Calculated properties

At the Boltzmann equation in PBEsol level, chalcopyrite magnesium silicon arsenide (temperature: 300) shows a PBEsol-BTE ⟨κ_lat⟩ at 300 K of 11.41 W m⁻¹ K⁻¹, a PBEsol Boltzmann-transport lattice thermal conductivity κl along the lowest-κ direction at 300 K of 10.85 W m⁻¹ K⁻¹, a PBEsol-BTE phonon thermal conductivity anisotropy factor (maximum/minimum) at T = 300 K of 1.08, a phonon ⟨Γ/ω⟩ at 300 K (PBEsol, BTE) of 0.71 % and a coherence fraction κC/κL at 300 K (PBEsol, BTE) of 1.13 %.